Simulation summary

formula	space group	theory	remark	result
vanadyl molybdate	P4/n, #85	HSE06+D3	D3 may have made this false	conventional cell volume 182.3 Å³; number of formula units Z 2
CuIrSb	P63/mmc, #194	r2SCAN+rVV10	-	unit-cell volume 94.02 Å³; number of formula units Z 2; volume per atom 15.67 Å³
Lu2Ti2O7	C2/m	r²SCAN	-	conventional cell volume (Z = 2) 311.9 Å³; volume per atom 14.18 Å³
CuPt-ordered AlAs2Ga	R3m, #160	PET-OMat-S (machine-learned potential)	-	volume of the unit cell (hexagonal axes) 284.1 Å³; number of formula units Z 3; volume per atom 23.68 Å³
platinum diselenide	Pnnm, #58	r²SCAN	-	volume of the conventional unit cell (6 atoms) 126.0 Å³
BCuHgSe4Zn	I-4, #82	GGA-PBEsol	-	unit cell volume (Z = 2) 329.1 Å³; volume per atom 20.57 Å³
TaW7	Cmmm	r²SCAN	-	unit cell volume 257.8 Å³; number of atoms in the cell 16
Cs2CO3	P21/c	MS2	-	volume of the unit cell 516.2 Å³; number of formula units Z 4